LaRuSi3 (Fmm2) by PET-OMat-S (machine-learned potential) -> unit cell volume 365.7 Å³, number of atoms in the cell 20
Ni₂Fe₃Co₂ intermetallic (Imm2, orthorhombic) by MEAM (force field) -> unit cell volume 159.9 Å³, number of atoms in the cell 14, volume per atom 11.42 Å³
yttrium aluminum chloride YAlCl₆ (C2, monoclinic) by rev-vdW-DF2 -> unit cell volume 412.1 Å³, number of atoms in the cell 16
MgZnSe2 (R-3m) by LDA -> unit cell volume (hexagonal axes) 228.9 Å³, number of formula units Z 3, volume per atom 19.08 Å³